We ran DFT-r2SCAN on Zr5Ge3 [P63/mcm] (at 600 K) and found that its cutoff frequency for 50% of the phonon heat transport is 81 cm^-1 and its cutoff frequency for 90% of the phonon heat transport is 184 cm^-1. We ran r²SCAN+rVV10 on AgCuIn2Se4 [I-4] (at 300 K) and found that its cutoff frequency for 50% of the phonon heat transport is 21 cm^-1 and its cutoff frequency for 90% of the phonon heat transport is 82 cm^-1. We ran r²SCAN+rVV10 on Sr3AlP3 [Cmce] (at 300 K) and found that its cutoff frequency for 50% of the phonon heat transport is 38 cm^-1 and its cutoff frequency for 90% of the phonon heat transport is 90 cm^-1. When tetragonal AgPN2 [I-42d] (temperature: 600 K) is calculated with DFT-r2SCAN, the cutoff frequency for 50% of the phonon heat transport is 65 cm^-1 and the cutoff frequency for 90% of the phonon heat transport is 439 cm^-1.